| crystal | symmetry | theory | electronic DOS at the Fermi energy [per eV per atom] |
|---|---|---|---|
| In3Ti12Sb | Pmmm | DFT (r2SCAN) | 0.96 |
| Ta4V2Ge3C3 | C2/c | DFT (r2SCAN) | 0.37 |
| W13Ta3 | Amm2 | DFT (r2SCAN) | 0.34 |
| La5CuPb3 | P63/mcm | DFT (r2SCAN) | 0.67 |